First-principles data

| formula | space group | system | theory | remark | result |
|---|---|---|---|---|---|
| LaS2 | C2/m | constrained to the LaSe2 lattice | HSE06+BSE | doubtful | binding energy of the lowest direct exciton 0.518 eV; energy of the lowest bright exciton 2.695 eV; refractive index at 589 nm with excitons 2.714 |
| Ba3Ga2SnSi | Imm2 | - | DFT (r2SCAN) | - | mean Bader basin volume (Ba) 31.5 Å³; mean Bader basin volume (Ga) 26.6 Å³; mean Bader basin volume (Sn) 43.8 Å³; mean Bader basin volume (Si) 38.6 Å³ |
| ordered PtTe1.5Se0.5 | C2/m | - | r²SCAN+rVV10 | - | absorption of a small sphere in water (400 to 700 nm) 13 μm²/μm³; absorption of a small sphere in water (700 to 1350 nm) 4.0 μm²/μm³ |
| Zr5Mn4Pt | P4/mmm | - | DFT (r2SCAN) | - | largest spin moment within a sphere 3.60 μB |
| C16H14N2O4Pb | C2/c | (110) surface plane, outermost layer a half layer of H, subsurface H, from the bulk band edges | hybrid DFT (HSE06) | - | surface ionization energy 5.61 eV |
| Ba2SmInTe5 | Cmc21 | - | BEEF-vdW | - | formation energy -1.35 eV per atom |
| CdS2O7 | P2_1/c | - | DFT (r2SCAN) | - | hole mass (at 3° from the normal to the ab plane) 3.6 m_e; hole mass (along b) 10 m_e; hole mass (at 3° from a) 24 m_e |
| SrZnSb2 | I4/mmm | (100) surface plane, film 10.9 angstroms in thickness | DFT (LDA) | doubtful: it includes the strain energy of another functional's geometry | surface energy 0.84 J/m² |
| TlMnGaF6 | P312 | - | r²SCAN+U | - | sizes of spin moments (with spin-orbit coupling, Mn) 4.28 μB; net spin moment (with spin-orbit coupling) 5.00 μB per formula unit |
| CdZn4Te4S | Imm2 | excess electron self-trapped as a small polaron | r²SCAN+rVV10 | no self-trapped carrier was found | trapping energy 0.00 eV |
| Zr6CuAs2 | P-62m | - | DFT (r2SCAN) | - | bulk modulus 127 GPa |
| quartz (SiO2) | P3_221 | vacant O site complexed with a S-on-O substitution | hybrid DFT (HSE06) | S_O–v_O(+2) has rearranged away from the named sites; S_O–v_O(+2) may not be converged; shallow levels aren't counted | highest stable charge 2 e |
| Na4BiIn3S8 | R-3m | - | DFT (r2SCAN) | - | mean Bader charge (Na) 0.86 e; mean Bader charge (Bi) 1.40 e; mean Bader charge (In) 1.45 e; mean Bader charge (S) -1.15 e |
| FeGaI6 | Cm | pressure: 2 GPa | r²SCAN+D3(BJ) | - | volume 36.1 Å³ per atom |
| YGa on Ge(001) | - | - | r²SCAN with HSE06 band edges | this method failed its lab check | electron barrier 0.41 eV; hole barrier 0.25 eV |
| LaPd4Sb2 | P4_2/mnm | - | DFT (r2SCAN) | - | reflectance (450 nm) 47 %; reflectance (550 nm) 50 %; reflectance (633 nm) 53 %; reflectance (650 nm) 54 % |
| LaYZr2O7 | Imma | conduction electrons | r²SCAN+SOC | - | highest power factor over relaxation time (300 K) 3.5 ×10¹⁰ W/(m K² s); highest power factor over relaxation time (600 K) 8.8 ×10¹⁰ W/(m K² s); highest power factor over relaxation time (900 K) 13 ×10¹⁰ W/(m K² s) |
| SrRhAs | I4_1md | - | DFT (r2SCAN) | - | resistivity times mean free path along worst axis 38.3 ×10⁻¹⁶ Ω m² |
| HfTiN2 | P4/mmm | - | Meep, on r²SCAN | - | wire-grid extinction ratio at 365 nm 6.4 dB; wire-grid transmittance at 365 nm 72 % |
| Au2InPd7Sn2 | Cm | pressure: 10 GPa | DFT (r2SCAN) | - | volume 15.8 Å³ per atom |
| WSi5C6 | P3m1 | - | HISS | - | calculated band gap 0.00 eV |
| HgGa2Po4 | I-4 | - | r²SCAN+rVV10 | - | energy above hull 0.0 meV/atom; cohesive energy 2.55 eV/atom; density 8.07 g/cm³; formation energy with spin-orbit coupling -0.112 eV/atom |
| BaPdF4 | I4/mcm | - | DFT (r2SCAN) | - | strongest infrared line 480 cm-1; strongest infrared line's intensity 422 km/mol; total infrared intensity 1254 km/mol; highest polar longitudinal frequency 557 cm-1 |
| C17H13FO4S | P-1 | - | r²SCAN+rVV10 | - | mean electron effective mass 7.90 electron masses |
| Sr4Nb2O9 | P6_3/m | H interstitial, optimal growth conditions for forming the defect | r²SCAN with HSE06 band edges | - | formation energy with Fermi level in mid gap 0.48 eV |
| KSrCa3Co8GaGe7 | P4/nmm | - | r²SCAN+rVV10 | - | exfoliation energy 37.9 meV/Å²; exfoliation energy without the dispersion term 29.3 meV/Å² |
| Rb3Dy3US8 | R-3m | - | r²SCAN+rVV10 | - | electrons per atom (filled shells, S 3p) 4.8; band centre from the valence band top (filled shells, S 3p) -2.82 eV |
| Ca4YO(BO3)3 | Cm | holes | HSE06+SOC | - | highest power factor over relaxation time (300 K) 8.6 ×10¹⁰ W/(m K² s); highest power factor over relaxation time (600 K) 10 ×10¹⁰ W/(m K² s); highest power factor over relaxation time (900 K) 9.8 ×10¹⁰ W/(m K² s) |
| LaYO2(O2) | Cm | - | DFT (r2SCAN) | - | mean Bader basin volume (La) 17.9 Å³; mean Bader basin volume (Y) 12.8 Å³; mean Bader basin volume (O) 13.5 Å³ |
| Zr2S | P6_3/mmc | - | r²SCAN+rVV10 | - | calculated band gap 0.00 eV |
| pyrochlore Gd2Hf2O7 | - | - | DFT (r2SCAN) | - | highest phonon frequency 794 cm-1; mean phonon frequency 315 cm-1; Debye temperature of the mean phonon frequency 604 K; widest phonon gap 79 cm-1; zero point energy 58.6 meV/atom; isochoric specific heat at 298 K 0.280 J/(g K) |
| BaCa4Co2N4 | P4/ncc | at 600 kelvin | DFT (r2SCAN) | - | frequency below which heat is carried (50%) 50 cm-1; frequency below which heat is carried (90%) 156 cm-1 |